Computed values

With SOGGA, we obtain for the scandium indium oxide Sc$_4$In$_2$O (I4/mmm) a volume of 20 Å³/atom. With dielectric-dependent PBE0, we obtain for the a-SrZrO$_3$–4H-SiC interface (remark: a learned potential made the glass) a calculated insulator bandgap E$_g$ of 5.60 eV. With r²SCAN+D3(BJ), we obtain for ruthenium tetroxide (RuO$_4$) (C2/c) (under uniaxial strain of -1.5% in the [100] direction) a maximum first-shell bond length around ruthenium of 1.689 angstrom and an average transverse strain of 0.343 %. Calculations on S vacancy in defect chalcopyrite ZnGa2S4 (I-4) (in the growth that favours it most) with r²SCAN with HSE06 band edges (remark: further charges may be stable) yield a formation energy with the Fermi level at midgap of 1.74 eV. With PET-OMat-S (machine-learned potential), we obtain for the Os-Fe-Ga compound Os$_4$FeGa$_5$ (P4/mmm) (-1.6% (110) biaxial strain) a volume of 14 Å³/atom. Calculations on the actinium silver germanide AcAg$_2$Ge$_2$ (I4/mmm) with r2SCAN meta-GGA yield a volume-normalised absorption cross-section of a small spherical particle in water over 400–700 nm of 15 μm²/μm³ and a volume-normalised absorption cross-section of a small spherical particle in water over 700–1350 nm of 7.9 μm²/μm³. With HSE06 with spin–orbit coupling, we obtain for the interface of InAlAs (18.75% In) with In$_{0.75}$Ga$_{0.25}$As$_{0.9375}$P$_{0.0625}$ (substrate: InP(001)) a CBM of In$_{0.75}$Ga$_{0.25}$As$_{0.9375}$P$_{0.0625}$ relative to In$_{0.1875}$Al$_{0.8125}$As of -0.855 eV, a VBM of In$_{0.1875}$Al$_{0.8125}$As relative to In$_{0.75}$Ga$_{0.25}$As$_{0.9375}$P$_{0.0625}$ of -0.390 eV, a calculated band gap E$_g$ of In$_{0.1875}$Al$_{0.8125}$As of 1.753 eV and a calculated band gap E$_g$ of In$_{0.75}$Ga$_{0.25}$As$_{0.9375}$P$_{0.0625}$ of 0.508 eV. Calculations on NaScB$_2$O$_5$ (P2$_1$/c) with r2SCAN meta-GGA yield a pressure coefficient of the band gap dE_g/dP of 19.9 meV/GPa, a calculated V(dE_g/dV) of -1.35 eV, a calculated hydrostatic deformation potential of the lowest direct gap (dE/d ln V) of -2.00 eV and a bulk modulus (K) of 67.9 GPa.